C9H10N4O2S in No. 2
functional: r²SCAN+rVV10
energy of formation: -0.19 eV per atom

MgZnS2 in No. 115, temperature: 300
functional: r²SCAN
lattice thermal conductivity along c at 300 K by the Boltzmann equation in r2SCAN: 15.02 W/(m K)

MnCo2Ge in No. 225, 5 GPa
functional: optB88-vdW+SOC
density of states within about 0.2 eV of the Fermi level: 0.302 states/eV per atom
largest spin moment on one atom: 2.972 μB
largest orbital moment on one atom, in size: 0.028 μB
observed: MnCo2Ge (L21, Fm-3m) at ambient pressure: ordered moment = 3.6 μB (for Mn)

Ti3GaC in No. 63
functional: r²SCAN
elastic constant (C11): 313 GPa
elastic constant (C12): 95.7 GPa
elastic constant (C13): 88.3 GPa
elastic constant (C22): 240 GPa
elastic constant (C23): 82.2 GPa
elastic constant (C33): 339 GPa